{"formula": "As2Te2Se", "sg": "R-3m, rhombohedral", "xc": "r2SCAN with spin–orbit coupling", "remark": "The undoped crystal's own electrons and holes change the coefficient by 10 μV/K or more up to 10¹⁸ per cm³ at 600 K and up to 10¹⁹ at 900 K, and the second set's often at heavier doping and lower temperature too. Those values, of which some even have their sign reversed, hang on the gap, and on giving electrons and holes the same relaxation time. r2SCAN usually makes a gap too narrow. HSE06 gives these bands a gap of 0.61 eV", "undoped Seebeck coefficient (a, 300 K) [μV/K]": -352, "undoped Seebeck coefficient (a, 600 K) [μV/K]": -162, "undoped Seebeck coefficient (a, 900 K) [μV/K]": -108, "undoped Seebeck coefficient (c, 600 K) [μV/K]": 292, "undoped Seebeck coefficient (c, 900 K) [μV/K]": 146}
{"formula": "HfRhSi2", "sg": "Pnma, orthorhombic", "xc": "DFT-r2SCAN", "states at the Fermi level per eV per atom of its element (Hf 5d)": 0.81, "states at the Fermi level per eV per atom of its element (Rh 4d)": 0.34, "states at the Fermi level per eV per atom of its element (Si 3p)": 0.15}
{"formula": "NaCuZnF6", "sg": "P-31c", "xc": "r2SCAN shifted to the HSE06 gap", "refractive index at 589 nm (across c)": 1.62, "refractive index at 589 nm (along c)": 1.54}
{"formula": "ScSnH", "sg": "P-6m2, hexagonal", "xc": "DFT-r2SCAN", "shear modulus [GPa]": 52, "Young's modulus [GPa]": 128}